Calculated properties

At the DFT-r2SCAN level, BaFe2P2 (I4/mmm) shows a states at the Fermi level of 0.13 per eV per atom. According to DFT-r2SCAN, Cu2GaAlS4 (I-42m) has a calculated smallest direct gap of 1.307 eV. According to r²SCAN+rVV10 with HSE06 band edges, the Fm-3m CaF2(110)/Ia-3 Ho2O3(110) heterointerface (remark: 4f levels left out) has a valence offset (film less substrate) of -2.94 eV and a conduction offset (film less substrate) of 1.01 eV. At the DFT-r2SCAN level, NpTaO5 (C2/c) shows a sizes of spin moments (with spin-orbit coupling, Np) of 1.56 μB. At the DFT-PBEsol level, BaZnBe2O4 (P-62c) shows a volume of 11.9 Å³/atom. According to DFT-r2SCAN, AgSe3I (Pmna) has a r2SCAN gap without the coupling of 1.57 eV. At the HSE06+SOC level, the interface of InxGa1−xP (x = 0.1875) with AlxGa1−xAs (x = 0.0625), pseudomorphic on GaAs(110) shows an electron barrier from the first layer into the second of -0.184 eV, a hole barrier from the first layer into the second of -0.350 eV, a calculated first layer's gap of 1.91 eV and a calculated second layer's gap of 1.38 eV. According to DFT-r2SCAN, TaRhPd (I4mm) has an interband ε2 (0.5 eV) of 43, an interband ε2 (0.75 eV) of 25, an interband ε2 (1 eV) of 18, an interband ε2 (1.25 eV) of 19, an interband ε2 (1.5 eV) of 17 and an interband ε2 (2 eV) of 12. According to DFT-HSE06, MgZn3Ge4As8 (P1) has a calculated band gap of 1.05 eV. At the r²SCAN with HSE06 band edges level, Tb on Mg's site in MgBeSi2P4 (I-4) (remark: 4f levels left out) shows a transition level above valence band (+1/0) of 1.93 eV and a transition level below conduction band (+1/0) of 0.05 eV. At the DFT-r2SCAN level, NiSi (Pmmn) shows a lowest optical phonon at the zone centre (negative if imaginary) of 186.8 cm⁻¹. According to r²SCAN+rVV10 with HSE06 band edges, a Bi vacancy (VBi) in β-KBiS2 (remark: further charges may be stable) has a transition level above valence band (+1/-3) of 1.05 eV and a transition level below conduction band (+1/-3) of 1.09 eV. According to DFT-r2SCAN, Sc2TaNbC4 (P2/m) has a field gradient Vzz (Ta) of -7.73 ×10²¹ V/m², a field gradient's asymmetry (Ta) of 0.12, a quadrupole coupling size (Ta) of 592 MHz, a highest NQR line (Ta) of 127 MHz, a field gradient Vzz (Nb) of -3.22 ×10²¹ V/m² and a field gradient's asymmetry (Nb) of 0.04. At the DFT-r2SCAN level, Ag6GeO4(SO4) (I41/amd) shows a mean Bader basin volume (Ag) of 18.1 Å³, a mean Bader basin volume (Ge) of 7.4 Å³, a mean Bader basin volume (S) of 3.5 Å³ and a mean Bader basin volume (O) of 12.9 Å³. According to DFT-r2SCAN, a Sc6CoAl2(10-10) slab (P-62m) (terminated by Sc over Al) has a work function of 3.71 eV. At the DFT-r2SCAN level, Sr2AgGa2 (Amm2) shows a resistivity times mean free path along worst axis of 36.9 ×10⁻¹⁶ Ω m².